First-principles data

* Sr5Pt2Ag2Sb4Cl2 in R-3m: DFT-r2SCAN heat of formation -1.32 eV atom⁻¹